Simulation summary

Formula  Symmetry  Functional  Result
Ga2NP  R3m  r2SCAN meta-GGA  volume of the unit cell (hexagonal axes) 374.0 Å³; number of atoms in the cell 24
Sr2ScNbO6  P4/mmm  MACE-MPA-0 (machine-learned potential)  cell volume (10 atoms) 138.2 Å³
Pt2AuCu  P4mm  r2SCAN+rVV10  conventional cell volume 59.11 Å³; number of atoms in the cell 4
L10 PtFe  -  AM05  conventional cell volume (2 atoms) 26.64 Å³
LuAlTa2O8  Cmmm  WC  volume of the conventional unit cell (24 atoms) 275.9 Å³
BaZnO2  Cmcm  SevenNet-0 (machine-learned potential)  unit cell volume 259.1 Å³; number of formula units Z 4; volume per atom 16.19 Å³
Zn3SeTe2  P3m1  MACE-MPA-0 (machine-learned potential)  unit-cell volume (6 atoms) 166.7 Å³
LaSiO3F  P-62m  r2SCAN meta-GGA  cell volume (Z = 3) 248.7 Å³